Crystal; Space group; Method; Bulk modulus B0 [GPa]
Ag₅Ti₃; Amm2; hybrid DFT (HSE06); 89
MnVCo6In4; C2/m; DFT-PBEsol; 164